{"formula": "YSc2N3", "sg": "Cmcm", "case": "As substituting for N (next to 2 Sc and 3 Y), 1 in 18", "xc": "r2SCAN+D3(BJ)", "theoretical largest spacing between adjacent energy levels near the Fermi level [eV]": 1.498, "theoretical gap between the highest occupied and lowest unoccupied levels [eV]": 1.498}
{"formula": "Ca₂Ni₆P₃", "sg": "P-62m", "xc": "DFT (r2SCAN)", "reflectance at 450 nm [%]": 60, "reflectance at 550 nm [%]": 56, "reflectance at 633 nm [%]": 58, "reflectance at 650 nm [%]": 59}